We ran DFT (r2SCAN) on K1 Pd2 S3 in R-3m, No. 166 and found that its energy above the hull (EAH) is 0.0 meV atom⁻¹, its cohesive energy Ec is 3.71 eV/atom and its crystallographic density Dx is 4.21 g/cm3.

When Cr2 Cu1 Te4 in Fd-3m, No. 227 is calculated with r2SCAN+rVV10, the density of states at the Fermi level with spin-orbit coupling is 0.29 per eV per atom.

When n-type carriers in B7 Mg1 in Imma, No. 74 is calculated with r2SCAN + spin-orbit coupling, the thermoelectric power at 300 K and a carrier density of 1e+18 cm⁻³ is -588 μV/K, the thermoelectric power at 300 K and a carrier density of 1e+19 cm⁻³ is -390 μV/K, the thermoelectric power at 300 K and a carrier density of 1e+20 cm⁻³ is -196 μV/K and the thermoelectric power at 300 K and a carrier density of 1e+21 cm⁻³ is -39 μV/K.

When B1 Bi1 Mn1 Y2 in Cmcm, No. 63 is calculated with r2SCAN+rVV10, the volume is 22 Å3/atom.

When Hg2 Mg2 Te7 Zn3 in R3m, No. 160 is calculated with PET-OMat-S (machine-learned potential), the ΔEf is -0.5 eV/atom.

We ran r2SCAN+rVV10 on Ga1 S3 Sc1 in Cmc21, No. 36 and found that its highest principal lattice thermal conductivity (LTC) at 300 K from an r2SCAN phonon BTE calculation is 13.38 W m⁻¹ K⁻¹.

When Ag1 Cs1 La2 S4 in Cmcm, No. 63 is calculated with r2SCAN+rVV10, the energy spacing of the two uppermost valence bands is 0.00 eV.

When Li2 O4 Sb1 Tl1 in I-42m, No. 121 is calculated with hybrid DFT (HSE06), the Debye temperature from elastic constants is 197.7 K.

When I1 Mn1 Sb1 Se2 in C2/m, No. 12 is calculated with r2SCAN+rVV10, the energy above the hull (EAH) is 0.0 meV atom⁻¹, the cohesive energy Ec is 3.22 eV/atom, the crystallographic density Dx is 5.69 g/cm3 and the SOC-corrected formation energy is -0.585 eV/atom.

When Cs1 H1 S1 in P21/m, No. 11 is calculated with DFT (r2SCAN), the crystallographic density Dx is 2.950 g/cm3, the mean nearest-neighbor separation is 1.973 Å, the a-axis lattice constant is 4.875 Å, the lattice parameter b is 5.397 Å, the unit-cell parameter c is 7.267 Å and the β (conventional cell) is 102.2 deg.

When the (20-1) surface of Au2TiTe3 in C2/m (ending in Te over Te and TiTe) is calculated with r2SCAN+rVV10, the change in distance of the outermost Te atoms from the slab midplane on relaxation is 0.00 Å.

We ran DFT (r2SCAN) on Ag3Au4Zn2 in C2/m and found that its Fermi-level density of states is 0.24 per eV per atom.

We ran DFT (r2SCAN) on Cu1 Ga3 Y2 in Pmm2, No. 25 and found that its average Bader volume of Y is 16.1 Å^3, its average Bader volume of Cu is 19.4 Å^3 and its average Bader volume of Ga is 22.4 Å^3.

When Co1 Ge2 in C2/m, No. 12 (same cell size and shape as RuGe2) is calculated with DFT (PBEsol), the near-Fermi-level density of states (DOS, window half-width ≈ 0.2 eV) is 0.569 states/eV per atom.

When Nd2 Ni12 P7 in P-6, No. 174 is calculated with DFT (r2SCAN), the per-atom electron population of the occupied Nd(5d) states is 2.6, the DOS-weighted average of E − EF over occupied Nd 5d states is -3.47 eV, the per-atom electron population of the occupied Ni(3d) states is 8.9, the DOS-weighted average of E − EF over occupied Ni 3d states is -2.35 eV, the per-atom electron population of the occupied P(3p) states is 3.8 and the DOS-weighted average of E − EF over occupied P 3p states is -5.20 eV.

When Li1 N1 O3 Sc3 in Pm-3m, No. 221 is calculated with DFT (PBEsol), the crystallographic density Dx is 4.11 g/cm3, the E_compound − E_competing phases is -11 meV atom⁻¹ and the density of states at the Fermi energy is 0.15 per eV per atom.

When Se1 Zr1 in P4/nmm, No. 129 is calculated with r2SCAN+D3(BJ)-ATM, the volume is 20 Å3/atom.

When Co4 Ga1 Y1 in F-43m, No. 216 is calculated with hybrid DFT (HSE06), the lowest ω_opt(Γ) (< 0 if imaginary) is 109.6 cm⁻¹.

When La0.7Ta0.3O1.8 on a gallium nitride substrate is calculated with DFT (r2SCAN) (remark: a learned potential made the glass), the volumetric mass density of the gate dielectric is 6.672 g/cm3 and the electronic contribution to the insulator's dielectric constant is 4.055.

We ran r2SCAN+U on Mn1 O3 Si1 in Pbcn, No. 60 and found that its band gap pressure coefficient is -27.6 meV/GPa, its calculated volumetric deformation potential of the energy gap is 2.53 eV, its logarithmic derivative of the magnetic moment with respect to volume is 0.05 and its K is 91.6 GPa. As measured, Mn1 O3 Si1 (clinopyroxene P21/c) has a bulk modulus of 102 GPa.

We ran r2SCAN+rVV10 on Ba2 Rb4 Sb4 Sn1 in Cc, No. 9 and found that its average Bader volume of Rb is 31.7 Å^3, its average Bader volume of Ba is 32.3 Å^3, its average Bader volume of Sn is 28.1 Å^3 and its average Bader volume of Sb is 58.2 Å^3.

When the (100) surface of CaPd2Zn2 in I4/mmm (8.2 Å film) is calculated with PET-OMat-S (machine-learned potential), the specific surface energy is 0.9 J m-2.

When Bi1 Hf1 La1 O6 in P312, No. 149 is calculated with SevenNet-l3i5 (machine-learned potential) (remark: without LO-TO splitting), the highest phonon wavenumber at q = 0 (without LO–TO splitting) is 616 cm⁻¹.

When O12 P3 Ta1 Ti1 in R3c, No. 161 is calculated with DFT (r2SCAN), the mean on-site interatomic force constant (IFC) for Ti is 395 N/m, the mean on-site interatomic force constant (IFC) for Ta is 599 N/m, the mean on-site interatomic force constant (IFC) for P is 996 N/m and the mean on-site interatomic force constant (IFC) for O is 365 N/m.